Computed values

tetragonal ordered SnCdSe$_{0.5}$Te$_{1.5}$ (I4/mmm, No. 139), cell parameters taken from Sn$_{2}$Ge$_{2}$SeTe$_{3}$ by DFT-r2SCAN => average nearest-neighbor distance ⟨d$_{NN}$⟩ 3.001 Å, mean bond length between the Cd site and its 6 nearest neighbours 3.052 Å
rhombohedral La$_{3}$P$_{2}$ (R$\bar{3}$m, No. 166), (11$\bar{2}$0) facet, 6.2 Å slab by DFT-r2SCAN => average nearest-neighbor distance ⟨d$_{NN}$⟩ 2.811 Å, distance between the top and bottom atomic planes of the slab 4.184 Å, shortest interatomic distance 2.749 Å
La, (0001)-oriented slab, approx. thickness 15 Å, Ce instead of the outermost La by DFT-PBEsol => average nearest-neighbor distance ⟨d$_{NN}$⟩ 3.479 Å, thickness between the outermost atoms 11.54 Å, nearest-neighbour separation between a substitutional atom and the host film 3.434 Å
orthorhombic Mn$_{2}$CoPt (Cmmm, No. 65), cell parameters taken from Mn$_{2}$CoNi by DFT-PBEsol => average nearest-neighbor distance ⟨d$_{NN}$⟩ 2.423 Å, mean bond length between the Pt site and its 12 nearest neighbours 2.440 Å
LiNbO2 (P63/mmc), +2% biaxial strain in the (10-10) plane, other dimensions held by DFT-r2SCAN => average nearest-neighbor distance ⟨d$_{NN}$⟩ 2.131 Å, minimum distance from Li to its nearest neighbors 2.129 Å, first-shell Li bond distance (max.) 2.172 Å
K$_{2}$AlF$_{6}$, (10$\bar{1}$0)-oriented slab, thickness: approx. 10 Å, indexing: ordered cell, substitution: Na for outermost K by DFT-PBEsol => average nearest-neighbor distance ⟨d$_{NN}$⟩ 1.952 Å, thickness between the outermost atoms 8.082 Å, nearest-neighbour separation between a substitutional atom and the host film 2.291 Å
rhombohedral NaTbS$_{2}$ (R$\bar{3}$m, No. 166), (11$\bar{2}$0) facet, 7.9 Å slab by DFT-PBEsol => average nearest-neighbor distance ⟨d$_{NN}$⟩ 2.653 Å, distance between the top and bottom atomic planes of the slab 5.978 Å, shortest interatomic distance 2.585 Å
monoclinic Ti$_{2}$Mo$_{3}$ (C2/m, No. 12), (100) facet, 19.0 Å slab by DFT-r2SCAN => average nearest-neighbor distance ⟨d$_{NN}$⟩ 2.626 Å, distance between the top and bottom atomic planes of the slab 17.55 Å, shortest interatomic distance 2.489 Å
rhombohedral Sc$_{2}$CF$_{2}$ (R$\bar{3}$m, No. 166), +1.5% shear, axes [11$\bar{2}$0] and [0001] by r²SCAN+D3(BJ) => average nearest-neighbor distance ⟨d$_{NN}$⟩ 2.209 Å, minimum distance from C to its nearest neighbors 2.270 Å, first-shell C bond distance (max.) 2.271 Å
tetragonal Mg$_{3}$Y$_{4}$Ag (P4/mmm, No. 123), (110) biaxial strain, ε$_{∥}$ = -1.5%, ε$_{⊥}$ = 0 by DFT-r2SCAN => average nearest-neighbor distance ⟨d$_{NN}$⟩ 3.186 Å, minimum distance from Ag to its nearest neighbors 3.131 Å, first-shell Ag bond distance (max.) 3.165 Å
monoclinic Rb$_{2}$KInBr$_{4}$ (P2/m, No. 10), [001] axis strained by +2%, remaining dimensions unchanged by DFT-r2SCAN => average nearest-neighbor distance ⟨d$_{NN}$⟩ 3.376 Å, minimum distance from In to its nearest neighbors 3.360 Å, first-shell In bond distance (max.) 3.393 Å
orthorhombic Pt$_{5}$In (Cmmm, No. 65), (010) facet, 17.9 Å slab by DFT-r2SCAN => average nearest-neighbor distance ⟨d$_{NN}$⟩ 2.777 Å, distance between the top and bottom atomic planes of the slab 15.87 Å, shortest interatomic distance 2.759 Å